Calculated properties

Q: What does r²SCAN give for hexagonal Ti4GeSiN2 in P-6m2?
A: The elastic constant (C11) is 286 GPa, the elastic constant (C12) is 113 GPa, the elastic constant (C13) is 135 GPa, the elastic constant (C33) is 346 GPa and the elastic constant (C44) is 147 GPa.

Q: What does HSE06 give for tetragonal YSi2TaS8 in I-4m2 (remark: doubtful: it includes the strain energy of another functional's geometry)?
A: The formation energy is -1.0 eV/atom.

Q: What does r²SCAN give for monoclinic LiPrO2 in P21/c (300 K)?
A: The median free path (heat carriers) is 24 nm, the median speed (heat carriers) is 3.2 km/s and the median lifetime (heat carriers) is 6.9 ps.

Task: estimate the r2SCAN+rVV10 result for Sb2AsSe in Cm.
Answer: bulk modulus 42 GPa

Q: What does an optimally tuned hybrid (PBE-based, with a spin-orbit correction) give for orthorhombic MgGaF5 in C2221?
A: The calculated excess of the least direct gap over the band gap, by the optimally tuned hybrid is 0.07 eV.

Q: What does PET-MAD-S 1.6 (machine-learned potential) give for orthorhombic ZrVWSi6 in Fmm2?
A: The lowest optical phonon at the zone centre (negative if imaginary) is 123.8 cm⁻¹.

Task: estimate the r²SCAN result for RhSn4 in Ccce.
Answer: field gradient Vzz (Rh) 1.63 ×10²¹ V/m², field gradient's asymmetry (Rh) 0.38, field gradient Vzz (Sn) 11.0 ×10²¹ V/m² and field gradient's asymmetry (Sn) 0.73

Q: What does r2SCAN+U give for Cs2UI2Cl4 in I4/mmm?
A: The net magnetic moment is 0.2 μB/atom.

Q: What does r2SCAN+U give for rhombohedral AcBiCr2O6 in R3?
A: The electron mass (in the ab plane) is 0.70 m_e and the electron mass (along c) is 0.30 m_e.

Task: estimate the r2SCAN with HSE06 band edges result for a missing S atom (v_S) in tetragonal Cu2MgSiS4 in I-42m.
Answer: transition level above valence band (+2/0) 0.58 eV, transition level below conduction band (+2/0) 2.39 eV, transition level above valence band (0/-1) 2.38 eV, transition level below conduction band (0/-1) 0.59 eV, transition level above valence band (-1/-2) 2.55 eV and transition level below conduction band (-1/-2) 0.42 eV

Q: What does r2SCAN with HSE06 band edges give for an As interstitial (As_i) in monoclinic Ba3As2P4O16 in C2/c (remark: further charges may be stable)?
A: The transition level above valence band (0/-1) is 3.25 eV, the transition level below conduction band (0/-1) is 2.92 eV, the transition level above valence band (-1/-3) is 3.82 eV and the transition level below conduction band (-1/-3) is 2.35 eV.

Task: estimate the HSE06 result for Fe substituting for Mn in LiMnPO4 in Cmcm (1 in 4) (remark: not the ground state; doubtful).
Answer: calculated widest gap near the Fermi level 4.178 eV